First-principles data

cubic GdTaRu2 (Fm-3m) by DFT (r2SCAN) → unit cell volume 279.4 Å³, number of atoms in the cell 16